First-principles data

[r2SCAN meta-GGA] SrCuO2(O2) (P-1): V/N = 13 A^3/atom
[r2SCAN meta-GGA] ScZnGaSn (Pmmm): real part of the dielectric constant at a wavelength of 633 nm = -9.0, imaginary part of the dielectric constant at a wavelength of 633 nm = 33
[r2SCAN meta-GGA] amorphous Si–N–O (40 at.% Si, 40 at.% N and 20 at.% O), Fe dopant on a Si site, mean over sites (remark: the same calculation in HSE06 failed its lab check in oxides; a learned potential made the glass): E(+/0) - E_VBM = -0.20 eV, E(0/−) - E_VBM = 0.72 eV, E(−/2−) - E_VBM = 2.70 eV
[r2SCAN meta-GGA] Nb4N5 (I4/m), dilute Ta dopant on a Nb site: enthalpy of solution at saturation = 0.35 eV, ΔV = 0.2 Å³ per solute atom
[r2SCAN meta-GGA] Sr6Cd5 (001) surface (Immm) (remark: on the Sr2Cd side of (001), N next to Sr, H to Cd and Sr): dissociative chemisorption energy of NH3 with fragments on neighbouring sites at the r²SCAN level = -1.84 eV
[r2SCAN meta-GGA] CaZnOS (P6_3mc): V/N = 17 A^3/atom
[r2SCAN+rVV10] Ba2ZnScSe5 (Cmc2_1): C44 = 10.3 GPa, C55 = 28.5 GPa, C66 = 21.5 GPa
[LAK] Mg7Be8Al2Si15P32 (P-4): mass density = 2.34 g/cc, energy above the convex hull of competing phases = 58 meV per atom